Simulation summary

Task: estimate the DFT (r2SCAN) result for Pt4ZrCa2Ge3 [No. 115].
Answer: nearest neighbours (Pt–Ge) 2.45 Å, nearest neighbours (Zr–Pt) 2.68 Å and nearest neighbours (Ca–Ge) 3.13 Å

Task: estimate the r2SCAN+rVV10 result for Pu2InTl3Te6 [No. 12].
Answer: nearest neighbours (In–Te) 3.00 Å, nearest neighbours (Pu–Te) 3.14 Å and nearest neighbours (Tl–Te) 3.42 Å